Calculated properties

DFT-r2SCAN predicts that CsClO2 in Cmcm has a closest Cl–O contact distance of 1.57 Å and a closest Cs–O contact distance of 3.13 Å.

r2SCAN+rVV10 with HSE06 band edges gives As substituting for Mo (AsMo) in molybdenite (MoS2) in P6_3/mmc (in the growth that favours it most) a formation energy (E_F = E_g/2) of 2.81 eV.

r2SCAN+U predicts that NiSnTeO6 in P-31c (at 300 K) has a κ_lat of 25 W/m-K, an isotopically pure lattice thermal conductivity of 25 W/m-K, a κ_L at 100 nm grain size of 11 W/m-K, a thermal diffusivity of the lattice of 8.9 mm²/s, a volumetric specific heat at constant volume of 2.75 MJ/(m³ K) and a heat-capacity-weighted anharmonic phonon linewidth as a percentage of frequency of 0.78.

DFT-r2SCAN gives BaHgF6 in R-3m a magnetization M of 0.00 μB per atom.

DFT-r2SCAN gives Ba3Ta2O3S4 in P6_3 a ΔH_f of -2.42 eV per atom.

r2SCAN+rVV10 gives C15H14F2N2Si in P-1 a m_e* at 11° from a of 5.1 m0 and a conduction-band effective mass at 14° from the c axis of 14 m0.

DFT (LDA) predicts that SiGe9 in I-4m2 (+1.6% uniaxial strain along [110], other dimensions held) has a lowest zone-center optical phonon frequency (negative if imaginary) of 64.88 cm^-1.

DFT-PBEsol predicts that BePbPSb in Cc has a cell volume per atom of 24.2 A^3/atom.

DFT-r2SCAN predicts that Ca2AgZn3Ge4 in P-4m2 has a volume-normalised absorption cross-section of a small spherical particle in water over 400–700 nm of 14 μm²/μm³ and a volume-normalised absorption cross-section of a small spherical particle in water over 700–1350 nm of 5.0 μm²/μm³.

r2SCAN, from the optical spectrum gives Ti3Si in P63/mmc a plasma frequency of the conduction electrons of 2.85 eV.

r2SCAN shifted to the HSE06 gap gives SrRuVO6 in P3 an ordinary index n_o at 589 nm (E ⊥ c) of 2.67 and an index of refraction for c-polarized light (589 nm) of 2.16.

DFT-r2SCAN predicts that Er4PdGa12 in Im-3m has a reflectivity (450 nm) of 65 %, a reflectivity (550 nm) of 61 %, a reflectivity (633 nm) of 63 % and a reflectivity (650 nm) of 63 %.

r2SCAN with HSE06 band edges predicts that N substituting for O (NO) in cubic BaSnO3 has a donor level (1+/0) above E_v of 1.33 eV, a donor level (1+/0) below E_c of 1.18 eV, an acceptor level (0/1-) above E_v of 2.30 eV and an acceptor level (0/1-) below E_c of 0.21 eV.

DFT (LDA) predicts that ZnCdW2Se8 in P2 (remark: doubtful: it includes the strain energy of another functional's geometry) has an energy relative to the composition-weighted average of ZnWSe4 and CdWSe4 in their Pnc2 forms of 3.341 meV per atom.

r2SCAN+U gives Cs2Pu(PO4)2 in P-3m1 a magnitude of m_s(Pu) with SOC of 3.41 Bohr magnetons.

r2SCAN, by a search for non-collinear orders gives MnNiAs in P-62m a net magnetisation with non-collinear spins allowed of 0.00 μB per formula unit.